DFT results

Ho3As2S (#71) | r2SCAN | unit cell volume 274.7 Å³ | number of atoms in the cell 12
PdMoTiHf (#99) | vdW-DF3-opt2 | cell volume 66.57 Å³ | number of atoms in the cell 4 | volume per atom 16.64 Å³
Ca2P2O7 (#15) | r²SCAN+rVV10 | unit cell volume 561.0 Å³ | number of formula units Z 4 | volume per atom 12.75 Å³
Al3Ga2In2As7 (#119) | PET-OMAD-S (machine-learned potential) | cell volume 679.9 Å³ | number of formula units Z 2
Sn2Pb4S4TeSe (#5) | PET-OMat-S (machine-learned potential) | unit cell volume 682.3 Å³ | number of formula units Z 2 | volume per atom 28.43 Å³
CdSn2S3 (#139) | r²SCAN+SOC | cell volume 285.0 Å³ | number of formula units Z 2
Ni4AuZr (#216) | r2SCAN | unit-cell volume (Z = 4) 311.5 Å³
SnPd4 (#10) | r2SCAN | cell volume 86.98 Å³ | number of formula units Z 1
Ti3Mo (P4/nmm) | EAM (force field) | cell volume 136.2 Å³ | number of atoms in the cell 8 | volume per atom 17.03 Å³
Cu4FeRu (#47) | PBEsol | volume of the conventional unit cell 70.84 Å³ | number of atoms in the cell 6 | volume per atom 11.81 Å³
Sn3As4 (#176) | PBE | unit cell volume 479.1 Å³ | number of atoms in the cell 14
GaIrFeHf (#216) | PBEsol | unit-cell volume 228.4 Å³ | number of atoms in the cell 16 | volume per atom 14.27 Å³